DFT results

formula & symmetry & functional & optical dielectric constant (real part, 633 nm) & dielectric loss factor ε″ at 633 nm wavelength \\
\hline
Ta2Co3Rh3 & Pmmm & DFT-r2SCAN & 21 & 40 \\